Computed values

| compound | space group | system | functional | remark | result | lab value |
|---|---|---|---|---|---|---|
| BeO(0001)A [P6<sub>3</sub>mc]/ZnO(10-10) [P6<sub>3</sub>mc] heterojunction | - | - | r²SCAN+rVV10 with HSE06 band edges | - | VBO (BeO relative to ZnO) -0.983 eV; CBO (BeO relative to ZnO) 6.09 eV | - |
| Ac<sub>2</sub>AlO<sub>6</sub>Rh | Fm-3m, #225 | - | r²SCAN | - | energy above the hull (EAH) 8 meV atom⁻¹; atomization energy per atom 6.28 eV per atom; crystallographic density D<sub>x</sub> 9.31 g/cm3; ΔH<sub>f</sub> (incl. SOC) -2.964 eV per atom | - |
| Br<sub>3</sub>ClF<sub>4</sub>Rb<sub>2</sub>Sc<sub>2</sub> | I4mm, #107 | biaxially strained by -3% in the (001) plane | HSE | - | theoretical E<sub>g</sub> 5.13 eV | - |
| NaIrS2 | R-3m | As substituting for S, 1 in 26 | HSE | - | theoretical largest energy gap near the Fermi level 1.256 eV; theoretical HOMO-LUMO gap 0.675 eV; M<sub>tot</sub> per cell 1 Bohr magnetons; largest local magnetic moment (spin contribution) 0.198 Bohr magnetons | - |
| MgCdSn2P4 | I-4 | (001) surface, ending in half a plane of CdSn over 2 P, from the bulk band edges | HSE | - | surface electron affinity 3.08 eV | - |
| C<sub>2</sub>H<sub>2</sub>N<sub>8</sub>O<sub>3</sub>Pb | C2/c, #15 | free holes | r²SCAN + spin-orbit coupling | - | Seebeck coefficient S at room temperature and doping concentration 1e+18 cm⁻³ 725 μV K⁻¹; Seebeck coefficient S at room temperature and doping concentration 1e+19 cm⁻³ 526 μV K⁻¹; Seebeck coefficient S at room temperature and doping concentration 1e+20 cm⁻³ 328 μV K⁻¹; Seebeck coefficient S at room temperature and doping concentration 1e+21 cm⁻³ 129 μV K⁻¹ | - |
| CdSbP | P4122 | - | r²SCAN | - | crystallographic density D<sub>x</sub> 5.44 g/cm3; energy relative to competing phases 27 meV atom⁻¹; atomization energy per atom 2.44 eV per atom | - |
| C<sub>4</sub>H<sub>14</sub>MnN<sub>8</sub>O<sub>6</sub> | P-1, #2 | - | r²SCAN+rVV10 | - | C24 1.0 GPa; C25 -1.7 GPa; C26 -6.3 GPa; C34 0.0 GPa; C35 8.5 GPa; C36 -3.8 GPa | - |
| Ti3OsSe8 | C2/m | - | HSE | - | max. abs. magnetic moment per Os atom (within atomic spheres) 0.98 Bohr magnetons | - |
| NaCa3PtO6 | R-3c | - | r²SCAN | - | theoretical SOC-corrected band gap 0.00 eV | - |
| Y3Mg2RuIr2Zn | Amm2 | - | r²SCAN | - | Zn 3d electron count per atom (filled states) 9.9; occupied Zn 3d band center relative to the Fermi level -7.08 eV | - |
| Mg<sub>2</sub>N<sub>3</sub>Ta | Cmc2<sub>1</sub>, #36 | n-type conduction | HSE06 + spin-orbit coupling | - | peak relaxation-time-normalized power factor at room temperature 7.4 ×10¹⁰ W/(m K² s); peak relaxation-time-normalized power factor at 600 K 22 ×10¹⁰ W/(m K² s); peak relaxation-time-normalized power factor at 900 K 35 ×10¹⁰ W/(m K² s) | - |
| Mo<sub>3</sub>NPdPt | P2<sub>1</sub>3, #198 | - | r²SCAN | - | abs. cross section per particle volume (small sphere in water, 400–700 nm) 8.2 μm²/μm³; abs. cross section per particle volume (small sphere in water, 700–1350 nm) 2.6 μm²/μm³ | - |
| CdF<sub>6</sub>Pt | R-3, #148 | - | HSE | - | theoretical E<sub>g</sub> 4.46 eV | - |
| YAg2Cl5 | C2/c | - | r²SCAN+rVV10 | - | energy above the hull (EAH) 34 meV atom⁻¹; atomization energy per atom 3.81 eV per atom; crystallographic density D<sub>x</sub> 4.00 g/cm3 | - |
| Rh<sub>6</sub>WZr | P4/mmm, #123 | - | r²SCAN | - | unscreened plasma frequency 5.49 eV; v<sub>F</sub>,rms 5.79 ×10⁵ m/s; ρ<sub>0λ</sub> product 9.99 ×10⁻¹⁶ Ω m²; ω<sub>p</sub>,min 5.40 eV; ħω_p (max) 5.65 eV; product of resistivity and electron mean free path along the most favourable axis 9.82 ×10⁻¹⁶ Ω m² | - |
| AuZr | P4/nmm, #129 | (110) surface plane | r²SCAN | - | electron work function 4.21 eV | - |
| NaSSeTa | P6<sub>3</sub>mc, #186 | - | r²SCAN | - | magnitude of the Ta quadrupole coupling constant 623 MHz; maximum tantalum nuclear quadrupole resonance (NQR) frequency 134 MHz; principal component of the electric field gradient at the selenium site -0.64 ×10²¹ V/m²; asymmetry parameter of the electric field gradient at Se 0.00; principal component of the electric field gradient at the sulfur site -1.38 ×10²¹ V/m²; asymmetry parameter of the electric field gradient at S 0.00 | - |
| Chevrel-phase Mo<sub>6</sub>S<sub>8</sub>Tb | - | - | r²SCAN | 4f levels left out | theoretical E<sub>g</sub> 0.00 eV | band gap = 0 eV (Mo6PbS8 type, a metal, no gap) |
| BaO<sub>6</sub>SnSrZr | F-43m, #216 | - | DD-r²SCANH with spin-orbit coupling | - | E<sub>g</sub>^dir − E<sub>g</sub> (DD-r2SCANH) 0.00 eV | - |
| C<sub>2</sub>HfTa | I4<sub>1</sub>/amd, #141 | - | r²SCAN | - | rms electron velocity at the Fermi level 7.76 10⁵ m/s; unscreened plasma frequency along a 6.52 eV; intraband plasma frequency for b-axis polarisation 6.52 eV; plasma frequency along the c axis 5.04 eV | - |
| NaCl-type InP | - | F interstitial | r²SCAN | sensitive to the k-mesh, with the framework broken | E<sub>bind</sub> (single F interstitial) 3.60 eV | - |
| BaCu<sub>2</sub>S<sub>4</sub>Sn | C2, #5 | - | r²SCAN | - | Sn 5p electron count per atom (filled states) 2.0; S 3p electron count per atom (filled states) 4.9; occupied S 3p band centre relative to the VBM -3.30 eV | - |
| Cu2Sc4AsPSe4 | C222 | - | GGA-PBEsol | - | V/N 24.4 Å3/atom | - |